- Ga2Al2BAs5 (space group R3m), (11-20) surface, 5.8 Å film: DFT-r2SCAN E_surf 0.68 J m⁻²